According to r2SCAN+rVV10, orthorhombic Sc<sub>4</sub>SbTe<sub>3</sub> (201) (No. 65) has a work function Φ of 3.27 eV. At the r²SCAN level, tetragonal W<sub>2</sub>B (101) (No. 140) shows a work function Φ of 4.37 eV. According to r²SCAN, orthorhombic Ni<sub>2</sub>CoV<sub>3</sub>Si<sub>3</sub> (101) (No. 62) has a work function Φ of 4.25 eV. At the WC level, the (100) surface of VGe2 (I4/mmm) (4.9 Å film) shows a work function Φ of 4.50 eV. At the r²SCAN level, the (001) surface of ErPt2Si2 (P4/nmm) (ending in Er over Si) shows a work function Φ of 2.59 eV. At the r²SCAN level, tetragonal Au<sub>2</sub>Sc (101) (No. 139) (terminated by a half layer of Au, with Au beneath) shows a work function Φ of 4.50 eV. At the PBEsol level, the (100) surface of TaNiB2 (C2/m) (no spin) shows a work function Φ of 4.52 eV. At the r²SCAN level, the (111) surface of tolovkite (IrSbS) (P213) (ending in 3 S over Sb) shows a work function Φ of 5.43 eV.